[r2SCAN+rVV10] orthorhombic Sr6Sb3O (Cmc21) (remark: the magnetic order is undecided): magnetization M = 0.07 μB/atom
[DFT-r2SCAN] orthorhombic Sc3IrPd2 (Cmmm): maximum ρλ over the transport axes = 11.3 ×10⁻¹⁶ Ω m²
[r2SCAN+rVV10 with HSE06 band edges] R-3c GaF3(01-12) on C2/c Ta2O5(111): hole barrier from GaF3 into Ta2O5 = -3.11 eV, electron barrier from Ta2O5 into GaF3 = -0.03 eV
[r2SCAN+rVV10] C16H14CaO8 (C2/c): second-order elastic constant C46 = -0.2 GPa